Computed values

crystal  space group  case  functional  result
wurtzite GaN  P63mc  electrons  r²SCAN + spin-orbit coupling  Seebeck coefficient at 300 K (doping 1e+18 per cm³) -280 μV/K; Seebeck coefficient at 300 K (doping 1e+19 per cm³) -111 μV/K; Seebeck coefficient at 300 K (doping 1e+20 per cm³) -29 μV/K
tetragonal CrO6PdSb  P4_2nm, No. 102  -  r²SCAN+U  mean Bader charge (Pd) 1.60 e; mean Bader charge (Cr) 1.95 e; mean Bader charge (Sb) 3.09 e; mean Bader charge (O) -1.11 e
monoclinic N2NpRb  C2/m, No. 12  -  r2SCAN  mean electron effective mass 1.70 electron masses
orthorhombic Al2GaMgSr  Imm2, No. 44  -  r2SCAN  mean Bader basin volume (Sr) 20.1 Å³; mean Bader basin volume (Mg) 7.5 Å³; mean Bader basin volume (Ga) 35.3 Å³; mean Bader basin volume (Al) 25.6 Å³
tetragonal CdDy2Pd2  P4/mbm, No. 127  -  r2SCAN  mean phonon frequency (Dy) 89 cm-1; mean phonon frequency (Pd) 98 cm-1; mean phonon frequency (Cd) 84 cm-1
monoclinic BaO3Sn2  C2/c, No. 15  -  SevenNet-l3i5 (machine-learned potential)  lowest optical phonon at the zone centre (negative if imaginary) -29.84 cm⁻¹
2H-tungsten ditelluride  P6_3/mmc, No. 194  -1.5% [11-20] uniaxial strain  vdW-DF-C09  energy relative to the unstrained cell 2.422 meV/atom; uniaxial stress, positive in tension -2.176 GPa
interface of ZnSe with MgS, (110) orientation, at the in-plane lattice constant of GaAs  -  -  HSE06 + spin-orbit coupling  electron barrier from the first layer into the second 0.597 eV; hole barrier from the first layer into the second 1.62 eV; computed first layer's gap 2.32 eV; computed second layer's gap 4.53 eV